## trigonal Zn₇HgS₄Se₄ in P3m1
DFT-r2SCAN results
lowest zone-center optical phonon frequency (negative if imaginary): 17.96 1/cm